Calculations on cubic spinel CdIn2O4 with r2SCAN meta-GGA yield an a-axis lattice thermal conductivity at 300 K (r2SCAN, phonon BTE) of 16.51 W m-1 K-1, a b-axis lattice thermal conductivity at 300 K from the Boltzmann transport equation with r2SCAN of 16.51 W m-1 K-1, a c-axis lattice thermal conductivity at 300 K from the Boltzmann transport equation with r2SCAN of 16.51 W m-1 K-1, a phonon mean-free-path at a normalised accumulated thermal conductivity of 0.5 at 300 K (Peierls–Boltzmann equation, r²SCAN) of 165.3 nm, an average lattice thermal conductivity κL at 300 K without isotope scattering (Boltzmann transport equation, r2SCAN) of 16.64 W m-1 K-1 and a r2SCAN BTE 4ph share of heat-carrying phonon scattering at T = 300 K of 5.0 %.